* Ac2MnPdO6 [P21/c]: r2SCAN+U magnetic moment 0.00 μB/formula unit
* trigonal Sr2LaRu3O9 [#164]: LDA+U (remark: another spin order may be lower) net magnetic moment per formula unit 3.20 μB
* monoclinic Ga2B2O5 [#15]: HSE06 total magnetic moment 0.00 μB per formula unit
* cubic CaVO2 [#227]: r2SCAN net moment per formula unit 0.00 μB
* monoclinic Mn2Fe3VO8 [#12]: r2SCAN+U magnetic moment per formula unit 7.0 μB
* tetragonal Cs2Cd3Te4 [#134]: r2SCAN+rVV10 total spin moment per formula unit 0.00 μB
* rhombohedral Li24RuNb7O32 [#160]: PBE0 (remark: the magnetic order is undecided) total magnetic moment 3.00 μB/formula unit
* Rh2O3(II)-type Fe2O3 [Pbcn]: r2SCAN+U magnetic moment 0.00 μB per formula unit